When orthorhombic PbPtO2 (lead platinum oxide) in Imma is calculated with r2SCAN+rVV10, the total magnetic moment is 0.00 μB per formula unit.
When Sr3Bi4CdO12 in P1 is calculated with HSE06, the net magnetic moment is 0.00 μB/formula unit.
When orthorhombic Ti3Pt3ZnSb2 (titanium platinum zinc antimonide) in Imm2 is calculated with r²SCAN, the magnetic moment is 0.00 μB/formula unit.
When monoclinic Ag2 Cl4 F2 Tc1 in C2/m is calculated with r2SCAN+rVV10, the magnetic moment is 0.00 μB per formula unit.
We ran r²SCAN on Ag2CuPS4 in Pmn21 and found that its total spin moment per formula unit is 0.00 μB.
When orthorhombic K2Pd2Ge (potassium palladium germanide) in Immm is calculated with r²SCAN, the net magnetic moment is 0.00 μB/formula unit.
When rhombohedral Sr3NiPtO6 (strontium nickel platinum oxide) in R-3c is calculated with HSE06 (remark: other calculations of this phase find no net moment), the magnetic moment is 2.00 μB/formula unit.
We ran r²SCAN on Ba3As2P in P-62m and found that its total magnetic moment is 0.00 μB per formula unit.
When monoclinic BaTb2O4 (barium terbium oxide) in C2/m is calculated with r²SCAN (remark: 4f moments left out), the total magnetic moment is 0.00 μB per formula unit.
When NaBF4 in I41/a is calculated with PBE, the magnetic moment per formula unit is 0.00 μB.
When orthorhombic intermetallic NpAl4 in Imma is calculated with r²SCAN (remark: not the ground state), the total magnetic moment per formula unit is 4.03 μB.
We ran r²SCAN on CsGaS2-mC16 in C2/c and found that its net moment per formula unit is 0.00 μB.
We ran r²SCAN on tetragonal YCu4Si3 (yttrium copper silicide) in P4/mmm and found that its magnetic moment is 0.00 μB/formula unit.
When hexagonal YFe6Si6 (yttrium iron silicide) in P6/mmm is calculated with r2SCAN+rVV10 (remark: other calculations of this phase find no net moment), the net moment per formula unit is 12.06 μB.
When tetragonal Ba2 Cl2 Cu3 O4 in I4/mmm is calculated with LDA, the net magnetic moment is 0.65 μB per formula unit.
When rhombohedral KTiO2 (potassium titanium oxide) in R-3m is calculated with r²SCAN (remark: the magnetic order is undecided), the magnetic moment is 0.00 μB per formula unit.
We ran LDA on TaWV2S8 in P3m1 and found that its total magnetic moment is 0.00 μB/formula unit.
We ran PBE on Mn2Co4TlGa in R-3m (remark: another spin order may be lower) and found that its magnetic moment per formula unit is 8.67 μB.
We ran r²SCAN on orthorhombic C1 Hf3 O4 in Cmcm and found that its magnetic moment per formula unit is 0.00 μB.
When monoclinic Ag2MnCr2S6 (silver manganese chromium sulfide) in C2/m is calculated with HISS (remark: other calculations of this phase find no net moment), the magnetic moment per formula unit is 9.00 μB.
When orthorhombic Nb3Mn4B7 (niobium manganese boride) in Cmcm is calculated with r²SCAN, the magnetic moment per formula unit is 6.84 μB.
When hexagonal La3 S6 Se1 Ta1 in P6_3 is calculated with r²SCAN, the total magnetic moment is 0.00 μB per formula unit.
We ran r²SCAN on monoclinic As2 Cr1 O7 in C2 (remark: the magnetic order is undecided) and found that its total magnetic moment is 2.0 μB/formula unit.
When trigonal Cr1 Li1 O6 Se2 in P3 is calculated with r2SCAN+U, the magnetic moment is 0.00 μB/formula unit.
When hexagonal Mo2 N8 Si2 Ta3 in P6_3/mmc is calculated with r²SCAN, the total spin moment is 0.00 μB/formula unit.
We ran r²SCAN on Sc5Sn3 in P63/mcm (remark: the magnetic order is undecided) and found that its net moment per formula unit is 0.25 μB.
When VOF4 in P21/m is calculated with r2SCAN+U+rVV10, the magnetic moment per formula unit is 0.00 μB.
We ran PBEsol on cubic MnAuCoGe (manganese gold cobalt germanide) in F-43m (remark: another spin order may be lower) and found that its magnetic moment is 4.81 μB per formula unit.
When monoclinic Ce3EuErN5 (cerium europium erbium nitride) in Cm is calculated with r²SCAN (remark: 4f moments left out; the magnetic order is undecided), the net moment per formula unit is 8.47 μB.
We ran r2SCAN+U on Mn3MoO6 in R-3 and found that its total spin moment per formula unit is 5.0 μB.
When orthorhombic intermetallic Co4NiAg in Amm2 is calculated with PBEsol (remark: another spin order may be lower), the magnetic moment is 7.26 μB/formula unit.
We ran r2SCAN+rVV10 on AgCdInS3 in I-42d and found that its total spin moment is 0.00 μB/formula unit.